- hexagonal WSi2 (P6222): PET-MAD-S 1.6 (machine-learned potential) volume of the conventional unit cell (9 atoms) 119.3 Å³
- Rb4Sn9 (I4mm): DFT (PBE) volume of the conventional unit cell (26 atoms) 1127 Å³
- Sc2FeAlO6 (Fm-3m): PET-OMat-S (machine-learned potential) volume of the conventional unit cell (40 atoms) 400.5 Å³
- BaAl2HfO6 (P4/mmm): LAK volume of the conventional unit cell 106.0 Å³, number of atoms in the cell 10
- Sn4SiGe5 (R3m): PET-OMat-S (machine-learned potential) volume of the conventional unit cell (hexagonal axes) 850.6 Å³, number of atoms in the cell 30
- SrAg2Se2 (P-3m1): r2SCAN meta-GGA volume of the conventional unit cell 124.2 Å³, number of atoms in the cell 5
- CuAl2 (I4/mmm): r2SCAN meta-GGA volume of the conventional unit cell (6 atoms) 85.24 Å³
- Rh2TiAl (Fm-3m): r2SCAN meta-GGA volume of the conventional unit cell 224.5 Å³, number of formula units Z 4